Calculations on orthorhombic TiVC2 [Imma] with GFN1-xTB (tight binding) yield a unit cell volume of 289.9 Å³, a number of formula units Z of 8 and a volume per atom of 9.058 Å³.

With DFT (r2SCAN), we obtain for trigonal Nb3MoCu2Al6 [P3m1] a unit cell volume (12 atoms) of 177.2 Å³.

Calculations on C14H8S2 [P21/c] with rVV10 yield a unit cell volume (48 atoms) of 516.4 Å³.

Calculations on orthorhombic TiGe2TeF6 [Amm2] with r²SCAN+D4 yield a unit cell volume (Z = 2) of 357.0 Å³.

Calculations on NaBH4 [Pnma] with DFT (r2SCAN) yield a unit cell volume (24 atoms) of 213.6 Å³ and a volume per atom of 8.900 Å³.

With SevenNet-0 (machine-learned potential), we obtain for cubic TaTi3Ru4 [Im-3m] a unit cell volume of 241.0 Å³, a number of formula units Z of 2 and a volume per atom of 15.06 Å³.

With DFT (r2SCAN), we obtain for monoclinic silver(I) carbonate [P2_1/m] a unit cell volume (Z = 2) of 150.1 Å³.

With r²SCAN+rVV10, we obtain for monoclinic YBi2SbTe6 [Pm] a unit cell volume (Z = 1) of 344.7 Å³.

With DFT (PBEsol), we obtain for tetragonal BaMgPt2Si [I-4m2] a unit cell volume (Z = 2) of 205.4 Å³.

Calculations on Cd3Ir2Ag [P4/mmm] with MS-PBEl yield a unit cell volume (6 atoms) of 102.4 Å³.

With PET-OMat-S (machine-learned potential), we obtain for tetragonal CuHgAl4 [P4/mmm] a unit cell volume (6 atoms) of 109.6 Å³.

With DFT (PBE), we obtain for tetragonal ZrHfN2 [P4/mmm] a unit cell volume of 47.60 Å³ and a number of formula units Z of 1.